{"formula": "Ba5P4", "sg": "Pnma", "xc": "r2SCAN and r2SCAN+rVV10", "electronic part of the relative permittivity (εel)": 8.34, "ε_ion": 13.5, "index of refraction (n)": 2.89, "optical birefringence": 0.046, "reflectance in the transparent region below the gap": 0.236, "optical polarizability [Å³ per formula unit]": 49.2}
{"formula": "Gd6WO12", "sg": "#148", "xc": "PBEsol+U", "electronic part of the relative permittivity (εel)": 4.94, "ε_ion": 18.5, "index of refraction (n)": 2.22, "optical birefringence": 0.058, "reflectance in the transparent region below the gap": 0.144, "optical polarizability [Å³ per formula unit]": 35.5}
{"formula": "cesium hexafluoroplatinate(IV) (Cs2PtF6)", "sg": "#164", "xc": "HSE06", "electronic part of the relative permittivity (εel)": 2.40, "index of refraction (n)": 1.55, "optical birefringence": 0.035, "reflectance in the transparent region below the gap": 0.046, "optical polarizability [Å³ per formula unit]": 12.8, "experimental value": "refractive index 1.542 (single crystal, least principal value)"}
{"formula": "Ag2ZnF4", "sg": "#55", "xc": "HSE06", "electronic part of the relative permittivity (εel)": 2.90, "index of refraction (n)": 1.70, "optical birefringence": 0.013, "reflectance in the transparent region below the gap": 0.068, "optical polarizability [Å³ per formula unit]": 8.51}
{"formula": "Ga5As3Se3", "sg": "#25", "xc": "HSE06", "electronic part of the relative permittivity (εel)": 8.43, "index of refraction (n)": 2.90, "optical birefringence": 0.030, "reflectance in the transparent region below the gap": 0.238, "optical polarizability [Å³ per formula unit]": 44.2}
{"formula": "SrLaAgTe2Se", "sg": "Cmcm", "xc": "r2SCAN and r2SCAN+rVV10", "electronic part of the relative permittivity (εel)": 7.58, "ε_ion": 7.81, "index of refraction (n)": 2.75, "optical birefringence": 0.057, "reflectance in the transparent region below the gap": 0.218, "optical polarizability [Å³ per formula unit]": 29.9}
{"formula": "Zn2HfO4", "sg": "#12", "xc": "r2SCAN0", "electronic part of the relative permittivity (εel)": 3.46, "min ω_opt(Γ) [cm^-1]": 82, "highest zone-centre vibrational frequency including the LO shift [cm^-1]": 762}
{"formula": "SrAg2S2", "sg": "#164", "xc": "r2SCAN", "electronic part of the relative permittivity (εel)": 6.24, "ε_ion": 7.77, "index of refraction (n)": 2.50, "optical birefringence": 0.005, "reflectance in the transparent region below the gap": 0.184, "optical polarizability [Å³ per formula unit]": 16.9}